At the r2SCAN shifted to the HSE06 gap level, KTaV2O8 in Pnma shows a direct-transition absorption onset at α = 1 × 10⁴ cm⁻¹ of 4.36 eV, a theoretical optical absorption onset relative to Eg of 0.10 eV, a direct-transition absorption onset at α = 10 × 10⁴ cm⁻¹ of 4.58 eV, a direct absorption coefficient at 589 nm of 0.00 per μm and a η_max of an ideal 0.5 μm thick solar cell (direct transitions only) of 0.0 %. At the r2SCAN shifted to the HSE06 gap level, the barium palladium tungsten oxide BaPdWO6 in P312 shows a direct-transition absorption onset at α = 1 × 10⁴ cm⁻¹ of 3.16 eV, a theoretical optical absorption onset relative to Eg of 0.09 eV, a direct-transition absorption onset at α = 10 × 10⁴ cm⁻¹ of 3.52 eV, a direct absorption coefficient at 589 nm of 0.00 per μm and a η_max of an ideal 0.5 μm thick solar cell (direct transitions only) of 2.9 %. At the r2SCAN+rVV10 shifted to the HSE06 gap level, K2HgBr2F2 in I4/mmm shows a direct-transition absorption onset at α = 1 × 10⁴ cm⁻¹ of 3.97 eV, a theoretical optical absorption onset relative to Eg of 0.68 eV, a direct-transition absorption onset at α = 10 × 10⁴ cm⁻¹ of 4.68 eV, a direct absorption coefficient at 589 nm of 0.00 per μm and a η_max of an ideal 0.5 μm thick solar cell (direct transitions only) of 0.0 %. At the r2SCAN shifted to the HSE06 gap level, the radium technetium fluoride RaTcF6 in R-3m shows a direct-transition absorption onset at α = 1 × 10⁴ cm⁻¹ of 4.46 eV, a theoretical optical absorption onset relative to Eg of 0.16 eV, a direct-transition absorption onset at α = 10 × 10⁴ cm⁻¹ of 7.29 eV, a direct absorption coefficient at 589 nm of 0.00 per μm and a η_max of an ideal 0.5 μm thick solar cell (direct transitions only) of 0.0 %. According to r2SCAN+rVV10 shifted to the HSE06 gap, the gallium protactinium chloride Ga2PaCl8 in C2/m has a direct-transition absorption onset at α = 1 × 10⁴ cm⁻¹ of 3.68 eV, a theoretical optical absorption onset relative to Eg of 0.61 eV, a direct-transition absorption onset at α = 10 × 10⁴ cm⁻¹ of 5.26 eV, a direct absorption coefficient at 589 nm of 0.00 per μm and a η_max of an ideal 0.5 μm thick solar cell (direct transitions only) of 0.8 %. At the r2SCAN+U shifted to the HSE06 gap level, MnB2O4 in C2/c shows a direct-transition absorption onset at α = 1 × 10⁴ cm⁻¹ of 6.04 eV, a theoretical optical absorption onset relative to Eg of 0.16 eV, a direct-transition absorption onset at α = 10 × 10⁴ cm⁻¹ of 7.26 eV, a direct absorption coefficient at 589 nm of 0.00 per μm and a η_max of an ideal 0.5 μm thick solar cell (direct transitions only) of 0.0 %. According to r2SCAN shifted to the HSE06 gap, TeOF2 in P21 has a direct-transition absorption onset at α = 1 × 10⁴ cm⁻¹ of 5.78 eV, a theoretical optical absorption onset relative to Eg of 0.01 eV, a direct-transition absorption onset at α = 10 × 10⁴ cm⁻¹ of 6.10 eV, a direct absorption coefficient at 589 nm of 0.00 per μm and a η_max of an ideal 0.5 μm thick solar cell (direct transitions only) of 0.0 %. According to r2SCAN shifted to the HSE06 gap, GdVO2(SeO3)2 in P21/m has a direct-transition absorption onset at α = 1 × 10⁴ cm⁻¹ of 2.75 eV, a theoretical optical absorption onset relative to Eg of 0.00 eV, a direct-transition absorption onset at α = 10 × 10⁴ cm⁻¹ of 3.14 eV, a direct absorption coefficient at 589 nm of 0.00 per μm and a η_max of an ideal 0.5 μm thick solar cell (direct transitions only) of 7.8 %. At the r2SCAN shifted to the HSE06 gap level, the potassium thallium cadmium fluoride K2TlCd2F7 in I4/mmm shows a direct-transition absorption onset at α = 1 × 10⁴ cm⁻¹ of 6.36 eV, a theoretical optical absorption onset relative to Eg of 0.59 eV, a direct-transition absorption onset at α = 10 × 10⁴ cm⁻¹ of 6.42 eV, a direct absorption coefficient at 589 nm of 0.00 per μm and a η_max of an ideal 0.5 μm thick solar cell (direct transitions only) of 0.0 %. At the r2SCAN+rVV10 shifted to the HSE06 gap level, C13H14O2S2 in P-1 shows a direct-transition absorption onset at α = 1 × 10⁴ cm⁻¹ of 3.41 eV, a theoretical optical absorption onset relative to Eg of 0.09 eV, a direct-transition absorption onset at α = 10 × 10⁴ cm⁻¹ of 3.47 eV, a direct absorption coefficient at 589 nm of 0.00 per μm and a η_max of an ideal 0.5 μm thick solar cell (direct transitions only) of 1.7 %. According to r2SCAN+rVV10 shifted to the HSE06 gap, β-C2H2CaO4 has a direct-transition absorption onset at α = 1 × 10⁴ cm⁻¹ of 6.66 eV, a theoretical optical absorption onset relative to Eg of 0.17 eV, a direct-transition absorption onset at α = 10 × 10⁴ cm⁻¹ of 7.09 eV, a direct absorption coefficient at 589 nm of 0.00 per μm and a η_max of an ideal 0.5 μm thick solar cell (direct transitions only) of 0.0 %. At the r2SCAN shifted to the HSE06 gap level, the scandium niobium oxide ScNbO4 in C2/c shows a direct-transition absorption onset at α = 1 × 10⁴ cm⁻¹ of 5.17 eV, a theoretical optical absorption onset relative to Eg of 0.25 eV, a direct-transition absorption onset at α = 10 × 10⁴ cm⁻¹ of 5.38 eV, a direct absorption coefficient at 589 nm of 0.00 per μm and a η_max of an ideal 0.5 μm thick solar cell (direct transitions only) of 0.0 %. At the r2SCAN shifted to the HSE06 gap level, BaLuGe4N7 in P63mc shows a direct-transition absorption onset at α = 1 × 10⁴ cm⁻¹ of 3.30 eV, a theoretical optical absorption onset relative to Eg of 0.32 eV, a direct-transition absorption onset at α = 10 × 10⁴ cm⁻¹ of 4.92 eV, a direct absorption coefficient at 589 nm of 0.00 per μm and a η_max of an ideal 0.5 μm thick solar cell (direct transitions only) of 2.1 %. According to r2SCAN shifted to the HSE06 gap, Na2Cd(SO4)2 in C2/c has a direct-transition absorption onset at α = 1 × 10⁴ cm⁻¹ of 6.72 eV, a theoretical optical absorption onset relative to Eg of 0.72 eV, a direct-transition absorption onset at α = 10 × 10⁴ cm⁻¹ of 7.61 eV, a direct absorption coefficient at 589 nm of 0.00 per μm and a η_max of an ideal 0.5 μm thick solar cell (direct transitions only) of 0.0 %. At the r2SCAN+rVV10 shifted to the HSE06 gap level, Cs3KCl4 in Cmmm shows a direct-transition absorption onset at α = 1 × 10⁴ cm⁻¹ of 6.24 eV, a theoretical optical absorption onset relative to Eg of 0.11 eV, a direct-transition absorption onset at α = 10 × 10⁴ cm⁻¹ of 6.81 eV, a direct absorption coefficient at 589 nm of 0.00 per μm and a η_max of an ideal 0.5 μm thick solar cell (direct transitions only) of 0.0 %. At the r2SCAN+U shifted to the HSE06 gap level, the lithium indium chromium oxide Li2InCrO4 in I-4m2 shows a direct-transition absorption onset at α = 1 × 10⁴ cm⁻¹ of 4.61 eV, a theoretical optical absorption onset relative to Eg of 0.30 eV, a direct-transition absorption onset at α = 10 × 10⁴ cm⁻¹ of 5.54 eV, a direct absorption coefficient at 589 nm of 0.00 per μm and a η_max of an ideal 0.5 μm thick solar cell (direct transitions only) of 0.0 %. According to r2SCAN shifted to the HSE06 gap, the cerium hafnium oxide CeHf7O16 in P1 has a direct-transition absorption onset at α = 1 × 10⁴ cm⁻¹ of 3.77 eV, a theoretical optical absorption onset relative to Eg of 0.09 eV, a direct-transition absorption onset at α = 10 × 10⁴ cm⁻¹ of 4.32 eV, a direct absorption coefficient at 589 nm of 0.00 per μm and a η_max of an ideal 0.5 μm thick solar cell (direct transitions only) of 0.4 %. At the r2SCAN+rVV10 shifted to the HSE06 gap level, the lithium lead thorium bromide Li2PbThBr8 in P-1 shows a direct-transition absorption onset at α = 1 × 10⁴ cm⁻¹ of 4.54 eV, a theoretical optical absorption onset relative to Eg of 0.24 eV, a direct-transition absorption onset at α = 10 × 10⁴ cm⁻¹ of 4.82 eV, a direct absorption coefficient at 589 nm of 0.00 per μm and a η_max of an ideal 0.5 μm thick solar cell (direct transitions only) of 0.0 %. According to r2SCAN shifted to the HSE06 gap, Sm(CN2)Cl in P21/m (remark: 4f levels left out) has a direct-transition absorption onset at α = 1 × 10⁴ cm⁻¹ of 4.90 eV, a theoretical optical absorption onset relative to Eg of 0.34 eV, a direct-transition absorption onset at α = 10 × 10⁴ cm⁻¹ of 5.02 eV, a direct absorption coefficient at 589 nm of 0.00 per μm and a η_max of an ideal 0.5 μm thick solar cell (direct transitions only) of 0.0 %. According to r2SCAN shifted to the HSE06 gap, the rubidium magnesium indium fluoride RbMgInF6 in Imma has a direct-transition absorption onset at α = 1 × 10⁴ cm⁻¹ of 7.30 eV, a theoretical optical absorption onset relative to Eg of 0.40 eV, a direct-transition absorption onset at α = 10 × 10⁴ cm⁻¹ of 8.15 eV, a direct absorption coefficient at 589 nm of 0.00 per μm and a η_max of an ideal 0.5 μm thick solar cell (direct transitions only) of 0.0 %. At the r2SCAN+rVV10 shifted to the HSE06 gap level, Pb2HgCrO6 in P-1 shows a direct-transition absorption onset at α = 1 × 10⁴ cm⁻¹ of 2.91 eV, a theoretical optical absorption onset relative to Eg of 0.15 eV, a direct-transition absorption onset at α = 10 × 10⁴ cm⁻¹ of 3.10 eV, a direct absorption coefficient at 589 nm of 0.00 per μm and a η_max of an ideal 0.5 μm thick solar cell (direct transitions only) of 5.9 %. At the r2SCAN shifted to the HSE06 gap level, K2MgZrMo4O16 in C2/m shows a direct-transition absorption onset at α = 1 × 10⁴ cm⁻¹ of 4.99 eV, a theoretical optical absorption onset relative to Eg of 0.36 eV, a direct-transition absorption onset at α = 10 × 10⁴ cm⁻¹ of 5.44 eV, a direct absorption coefficient at 589 nm of 0.00 per μm and a η_max of an ideal 0.5 μm thick solar cell (direct transitions only) of 0.0 %. At the r2SCAN+rVV10 shifted to the HSE06 gap level, C12H10Cl2N2O4Pd in P-1 shows a direct-transition absorption onset at α = 1 × 10⁴ cm⁻¹ of 3.58 eV, a theoretical optical absorption onset relative to Eg of 0.85 eV, a direct-transition absorption onset at α = 10 × 10⁴ cm⁻¹ of 4.12 eV, a direct absorption coefficient at 589 nm of 0.00 per μm and a η_max of an ideal 0.5 μm thick solar cell (direct transitions only) of 2.7 %. According to r2SCAN+U shifted to the HSE06 gap, the sodium uranium bromide NaUBr5 in C2/c has a direct-transition absorption onset at α = 1 × 10⁴ cm⁻¹ of 3.78 eV, a theoretical optical absorption onset relative to Eg of 0.58 eV, a direct-transition absorption onset at α = 10 × 10⁴ cm⁻¹ of 4.08 eV, a direct absorption coefficient at 589 nm of 0.00 per μm and a η_max of an ideal 0.5 μm thick solar cell (direct transitions only) of 0.6 %. At the r2SCAN+rVV10 shifted to the HSE06 gap level, the cesium lanthanum erbium selenide Cs3LaEr2Se6 in C2/m (remark: 4f levels left out) shows a direct-transition absorption onset at α = 1 × 10⁴ cm⁻¹ of 3.26 eV, a theoretical optical absorption onset relative to Eg of 0.57 eV, a direct-transition absorption onset at α = 10 × 10⁴ cm⁻¹ of 3.41 eV, a direct absorption coefficient at 589 nm of 0.00 per μm and a η_max of an ideal 0.5 μm thick solar cell (direct transitions only) of 2.2 %. According to r2SCAN+rVV10 shifted to the HSE06 gap, the cesium sodium zirconium sulfide CsNaZrS3 in Cmcm has a direct-transition absorption onset at α = 1 × 10⁴ cm⁻¹ of 2.89 eV, a theoretical optical absorption onset relative to Eg of 0.17 eV, a direct-transition absorption onset at α = 10 × 10⁴ cm⁻¹ of 3.16 eV, a direct absorption coefficient at 589 nm of 0.00 per μm and a η_max of an ideal 0.5 μm thick solar cell (direct transitions only) of 5.6 %. At the r2SCAN shifted to the HSE06 gap level, Ca5Si2O8(SO4) in Pnma shows a direct-transition absorption onset at α = 1 × 10⁴ cm⁻¹ of 7.02 eV, a theoretical optical absorption onset relative to Eg of 0.82 eV, a direct-transition absorption onset at α = 10 × 10⁴ cm⁻¹ of 8.00 eV, a direct absorption coefficient at 589 nm of 0.00 per μm and a η_max of an ideal 0.5 μm thick solar cell (direct transitions only) of 0.0 %. According to r2SCAN shifted to the HSE06 gap, K4Er(P3O9)2Cl·3H2O in P63/m (remark: 4f levels left out) has a direct-transition absorption onset at α = 1 × 10⁴ cm⁻¹ of 6.99 eV, a theoretical optical absorption onset relative to Eg of 0.50 eV, a direct-transition absorption onset at α = 10 × 10⁴ cm⁻¹ of 8.86 eV, a direct absorption coefficient at 589 nm of 0.00 per μm and a η_max of an ideal 0.5 μm thick solar cell (direct transitions only) of 0.0 %. At the r2SCAN shifted to the HSE06 gap level, PtF4 in P212121 shows a direct-transition absorption onset at α = 1 × 10⁴ cm⁻¹ of 3.19 eV, a theoretical optical absorption onset relative to Eg of 0.03 eV, a direct-transition absorption onset at α = 10 × 10⁴ cm⁻¹ of 3.80 eV, a direct absorption coefficient at 589 nm of 0.00 per μm and a η_max of an ideal 0.5 μm thick solar cell (direct transitions only) of 2.8 %. According to r2SCAN shifted to the HSE06 gap, Ca3H5Cl in Cmcm has a direct-transition absorption onset at α = 1 × 10⁴ cm⁻¹ of 3.89 eV, a theoretical optical absorption onset relative to Eg of 0.92 eV, a direct-transition absorption onset at α = 10 × 10⁴ cm⁻¹ of 4.20 eV, a direct absorption coefficient at 589 nm of 0.00 per μm and a η_max of an ideal 0.5 μm thick solar cell (direct transitions only) of 0.3 %. At the r2SCAN+rVV10 shifted to the HSE06 gap level, Rb4PdAs2S8 in P-1 shows a direct-transition absorption onset at α = 1 × 10⁴ cm⁻¹ of 3.03 eV, a theoretical optical absorption onset relative to Eg of 0.19 eV, a direct-transition absorption onset at α = 10 × 10⁴ cm⁻¹ of 3.52 eV, a direct absorption coefficient at 589 nm of 0.00 per μm and a η_max of an ideal 0.5 μm thick solar cell (direct transitions only) of 4.0 %. At the r2SCAN+rVV10 shifted to the HSE06 gap level, Ba3Te2F2 in C2/m shows a direct-transition absorption onset at α = 1 × 10⁴ cm⁻¹ of 2.93 eV, a theoretical optical absorption onset relative to Eg of 0.33 eV, a direct-transition absorption onset at α = 10 × 10⁴ cm⁻¹ of 3.16 eV, a direct absorption coefficient at 589 nm of 0.00 per μm and a η_max of an ideal 0.5 μm thick solar cell (direct transitions only) of 4.8 %.